Simulation summary

silver aluminum sulfide Ag$_3$Al$_5$S$_9$ in P1
functional: DFT (r2SCAN)
mass density: 3.39 g/cm3
decomposition energy (negative if stable): 53 meV atom⁻¹
cohesive energy of the solid: 4.08 eV/atom

lead zinc tin telluride Pb$_3$ZnSnTe$_5$ in R3m
functional: DFT (PBEsol)
softest optical mode frequency at q = 0 (negative if unstable): 27.27 1/cm

SmH2 in Fm-3m, (111) surface, 9.4 Å film
functional: DFT (PBEsol)
extent of the slab's atomic coordinates along the surface normal: 7.944 Å
shortest interatomic distance: 2.299 Å

Mg$_4$S$_2$SeTe in C2/m
functional: DFT (r2SCAN)
ΔE$_f$: -1.40 eV/atom

K2NiF4-type potassium tetrafluorozincate, valence-band holes
functional: HSE06 with spin–orbit coupling
highest power factor normalised by the relaxation time at 300 K with a Seebeck coefficient of magnitude no less than 100 microvolts per K: 8.3 ×10¹⁰ W/(m K² s)

Mg$_5$Ag$_4$Al intermetallic in P4/mmm
functional: DFT (r2SCAN)
width of the hyperbolic frequency range: 0.00 eV
average interband ε₂ between 800 and 2500 nm: 35

Sr$_2$Pd$_3$Ag intermetallic in R$\bar{3}$m
functional: DFT (r2SCAN)
shortest Pd–Ag bond length: 2.78 Å
shortest Sr–Pd bond length: 3.26 Å

Li10MnO6 in Pnma
functional: r²SCAN+U
mass density: 2.45 g/cm3